Computed values

We ran r2SCAN+rVV10 on Ba₂AgSi (R3m, #160) and found that its calculated density is 4.36 g/cc.